When Ag3AsF6Br2 [#12] is calculated with r²SCAN, the formation energy is -1.54 eV per atom.

We ran PBEsol+SOC on Pt5ScSi [#123] and found that its highest phonon energy is 47 meV.

We ran HSE on a F_O center in AlGaAg2O4 [#164] (Wyckoff position 2d (1/3, 2/3, 0.08)) and found that its transition level above valence band (+1/0) is 2.37 eV and its transition level below conduction band (+1/0) is 0.06 eV.

We ran r2SCAN+SOC on holes in CuSrSb [#194] (remark: The undoped crystal's own electrons and holes change the coefficient by 10 μV/K or more up to 10¹⁹ per cm³ at 300 K, up to 10¹⁹ at 600 K and up to 10²⁰ at 900 K, and the second set's often at heavier doping and lower temperature too. Those values hang on the overlap, and on giving electrons and holes the same relaxation time. r2SCAN can close a real gap. HSE06 gives these bands a gap of 0.23 eV) and found that its Seebeck coefficient at 600 K (doping 1e+18 per cm³) is 9 μV/K, its Seebeck coefficient at 600 K (doping 1e+19 per cm³) is 23 μV/K and its Seebeck coefficient at 600 K (doping 1e+20 per cm³) is 78 μV/K.

When ZnF6 [#2] is calculated with r2SCAN+rVV10, the bulk modulus is 25 GPa.

We ran r²SCAN on ZrHf15 [#187] and found that its resistivity times mean free path along worst axis is 15.6 ×10⁻¹⁶ Ω m².

We ran Boltzmann equation in r2SCAN on Ga2SiS [#122] and found that its share of the lattice thermal conductivity that is tunnelling between modes at 300 K by the Boltzmann equation in r2SCAN is 1.44 %, its ratio of the lattice thermal conductivity in r2SCAN at 300 K in the best direction to that in the worst is 1.01, its lattice thermal conductivity in r2SCAN at 300 K in the worst direction is 12.89 W/(m K), its mean width of the phonons, as a share of their frequency, in r2SCAN at 300 K is 1.5 % and its mean lattice thermal conductivity at 300 K by the Boltzmann equation in r2SCAN is 12.96 W/(m K).

When Ba2Sb2Te [#139] is calculated with r2SCAN+rVV10, the interband ε2 (3 eV) is 5.7 and the interband ε2 (5 eV) is 9.5.